Computed values

IrSiTi(210) surface (No. 62), top layer Si, then Ti by r2SCAN -> workfunction 4.65 eV
Ca2InIr2(100) surface (No. 127), 6.9 Å film by r2SCAN -> workfunction 2.93 eV
Co2CuY2(011) surface (No. 71), top layer a half-occupied layer of Cu, then Co by r2SCAN -> workfunction 3.51 eV
WRu7 (P-6m2), (10-11) surface, ending in WRu over 2 Ru by r2SCAN -> workfunction 4.52 eV